Simulation summary

Within r2SCAN with HSE06 band edges, an Al substitutional on Mg (AlMg) in olivine-type GeMg₂Se₄ (4a site, fractional coordinates 0, 0, 0, growth limit where the defect forms most readily) is found to have a defect formation energy at the valence band maximum (q = +1) of -0.89 eV and a defect formation energy at the valence band maximum (q = -1) of 3.52 eV.

Within r2SCAN with HSE06 band edges, a thulium-on-silver antisite defect in AgSe2Tm (#19) (under the most favorable growth conditions for the defect) (remark: further charges may be stable) is found to have a defect formation energy at the valence band maximum (q = +2) of 0.16 eV.

Within r2SCAN+rVV10 with HSE06 band edges, a Cl substitutional on O (ClO) in O₇STe₂ (Pmn2₁) (4b lattice site, (x, y, z) = (0.24, 0.91, 0.87), growth limit where this defect forms most easily) is found to have a defect formation energy at the valence band maximum (q = +1) of -1.06 eV, a defect formation energy at the valence band maximum (q = 0) of 2.08 eV and a defect formation energy at the valence band maximum (q = -1) of 5.25 eV.

A N substitutional on S (NS) in Cd₅S₄Se (R3m) (3a site, fractional coordinates 0, 0, 0.25, growth limit where the defect forms most readily) was studied in r2SCAN+rVV10 with HSE06 band edges (remark: further charges may be stable), where its defect formation energy at the valence band maximum (q = +2) equals 3.44 eV, its defect formation energy at the valence band maximum (q = +1) equals 3.63 eV, its defect formation energy at the valence band maximum (q = 0) equals 3.42 eV and its defect formation energy at the valence band maximum (q = -1) equals 3.76 eV.

A C substitutional on P (CP) in orthorhombic P₂Si (Pbam) (4h position, fractional coordinates 0.04, 0.88, 0.5, optimal growth conditions for forming this defect) was studied in r2SCAN+rVV10 with HSE06 band edges, where its defect formation energy at the valence band maximum (q = +1) equals 2.57 eV, its defect formation energy at the valence band maximum (q = 0) equals 1.95 eV and its defect formation energy at the valence band maximum (q = -1) equals 2.66 eV.

Within r2SCAN with HSE06 band edges, a S vacancy (VS) in Cu₂SSiTe₃Zn (Cm) (at the chemical potential limit most favorable to the defect) is found to have a defect formation energy at the valence band maximum (q = 0) of 2.12 eV.

A Ge vacancy (VGe) in gamma-Ge₃N₄ (16d (0.5, 0.5, 0.5), μi fixed by the compound's decomposition products) was studied in r2SCAN with HSE06 band edges, where its defect formation energy at the valence band maximum (q = -3) equals 12.67 eV and its defect formation energy at the valence band maximum (q = -4) equals 14.96 eV.

Cl on O's site in Li8Nb2O9 (P-1) (site 2i at 0.42 0.36 0.06, in the growth that favours it most) was studied in r2SCAN with HSE06 band edges (remark: further charges may be stable), where its defect formation energy at the valence band maximum (q = 0) equals 2.05 eV.

Si on Ga's site in Cu2Ga2Te3S (C2) (in the growth that favours it most) was studied in r2SCAN+rVV10 with HSE06 band edges, where its defect formation energy at the valence band maximum (q = +1) equals 0.24 eV, its defect formation energy at the valence band maximum (q = 0) equals 1.50 eV and its defect formation energy at the valence band maximum (q = -1) equals 2.79 eV.

Within r2SCAN with HSE06 band edges, a Mg substitutional on Cu (MgCu) in CuO₈W₂Y (P1̄) (at the chemical potential limit most favorable to the defect) (remark: further charges may be stable) is found to have a defect formation energy at the valence band maximum (q = 0) of 1.68 eV.

Within r2SCAN+rVV10 with HSE06 band edges, a N substitutional on Se (NSe) in rhombohedral Bi₂Se₃ (R3̄m) (Wyckoff position 6c at (0, 0, 0.21), growth conditions giving the defect its lowest formation energy) (remark: further charges may be stable) is found to have a defect formation energy at the valence band maximum (q = +3) of 3.29 eV, a defect formation energy at the valence band maximum (q = +2) of 3.97 eV, a defect formation energy at the valence band maximum (q = +1) of 4.07 eV and a defect formation energy at the valence band maximum (q = -1) of 3.44 eV.

Within r2SCAN with HSE06 band edges, a Sr vacancy (VSr) in Ca₂O₃Sr (P3̄m1) (at the chemical potential limit most favorable to the defect) is found to have a defect formation energy at the valence band maximum (q = +2) of 3.26 eV, a defect formation energy at the valence band maximum (q = -1) of 3.78 eV and a defect formation energy at the valence band maximum (q = -2) of 5.03 eV.

Within r2SCAN with HSE06 band edges, a native Si interstitial (Siᵢ) in sinoite (N₂OSi₂) (at the chemical potential limit most favorable to the defect) is found to have a defect formation energy at the valence band maximum (q = +3) of -0.99 eV, a defect formation energy at the valence band maximum (q = +2) of -0.49 eV, a defect formation energy at the valence band maximum (q = +1) of 2.15 eV, a defect formation energy at the valence band maximum (q = 0) of 6.04 eV and a defect formation energy at the valence band maximum (q = -1) of 10.76 eV.

A native Mg interstitial (Mgᵢ) in CdMg₂Te₃ (Cc) (at the chemical potential limit most favorable to the defect) was studied in r2SCAN+rVV10 with HSE06 band edges (remark: further charges may be stable), where its defect formation energy at the valence band maximum (q = +2) equals -1.33 eV.

Interstitial H in YP5 (P21/m) (in the growth that favours it most) was studied in r2SCAN with HSE06 band edges, where its defect formation energy at the valence band maximum (q = +1) equals 0.59 eV, its defect formation energy at the valence band maximum (q = 0) equals 1.25 eV and its defect formation energy at the valence band maximum (q = -1) equals 2.41 eV.

Within r2SCAN with HSE06 band edges, a native N interstitial (Nᵢ) in Ba₂HN (R3̄m) (at the chemical potential limit most favorable to the defect) (remark: further charges may be stable) is found to have a defect formation energy at the valence band maximum (q = -3) of 6.03 eV.

Within r2SCAN+rVV10 with HSE06 band edges, a N substitutional on Te (NTe) in Cd₂SeTe (P4̄m2) (at the chemical potential limit most favorable to the defect) is found to have a defect formation energy at the valence band maximum (q = +1) of 3.98 eV, a defect formation energy at the valence band maximum (q = 0) of 3.47 eV and a defect formation energy at the valence band maximum (q = -1) of 3.53 eV.

A F substitutional on O (FO) in As₂Ga₂O₇Sr (R32) (3b lattice site, (x, y, z) = (0, 0, 0.5), growth limit where this defect forms most easily) was studied in r2SCAN with HSE06 band edges (remark: The perfect crystal gains by a distortion that a defect or a carrier set off in another calculation, so it is probably unstable at 0 K, and these numbers are for the undistorted form), where its defect formation energy at the valence band maximum (q = +1) equals -1.04 eV, its defect formation energy at the valence band maximum (q = 0) equals 2.98 eV and its defect formation energy at the valence band maximum (q = -1) equals 5.42 eV.

An I vacancy (VI) in I₅Rb₃Tl₂ (C2/m) (Wyckoff position 2c at (0, 0, 0.5), growth conditions giving the defect its lowest formation energy) was studied in r2SCAN+rVV10 with HSE06 band edges, where its defect formation energy at the valence band maximum (q = +1) equals -1.09 eV, its defect formation energy at the valence band maximum (q = 0) equals 1.63 eV and its defect formation energy at the valence band maximum (q = -1) equals 4.82 eV.

Within r2SCAN+rVV10 with HSE06 band edges, interstitial H in Ge4TeSe3 (R3m) (in the growth that favours it most) (remark: further charges may be stable) is found to have a defect formation energy at the valence band maximum (q = +1) of 1.48 eV and a defect formation energy at the valence band maximum (q = -1) of 1.66 eV.

Interstitial H in BaS2O7 (P-1) (in the growth that favours it most) was studied in r2SCAN with HSE06 band edges, where its defect formation energy at the valence band maximum (q = +1) equals -1.70 eV and its defect formation energy at the valence band maximum (q = -1) equals 4.10 eV.

Er on the Na site (ErNa) in double perovskite Cl₆Cs₂ErNa (at the chemical potential limit most favorable to the defect) was studied in r2SCAN+rVV10 with HSE06 band edges, where its defect formation energy at the valence band maximum (q = +2) equals -8.68 eV, its defect formation energy at the valence band maximum (q = +1) equals -3.68 eV, its defect formation energy at the valence band maximum (q = 0) equals 2.08 eV, its defect formation energy at the valence band maximum (q = -1) equals 8.33 eV and its defect formation energy at the valence band maximum (q = -2) equals 15.33 eV.

A Ni substitutional on Bi (NiBi) in Ba₂Bi₂O₅ (P2₁/c) (at the chemical potential limit most favorable to the defect) was studied in r2SCAN with HSE06 band edges, where its defect formation energy at the valence band maximum (q = 0) equals 1.48 eV, its defect formation energy at the valence band maximum (q = -1) equals 2.82 eV and its defect formation energy at the valence band maximum (q = -2) equals 5.39 eV.

A F substitutional on O (FO) in CdI2-type NiO₂ (equilibrated with the crystal's decomposition phases) was studied in r2SCAN+rVV10 with HSE06 band edges, where its defect formation energy at the valence band maximum (q = +1) equals -0.33 eV, its defect formation energy at the valence band maximum (q = 0) equals 1.14 eV and its defect formation energy at the valence band maximum (q = -1) equals 3.04 eV.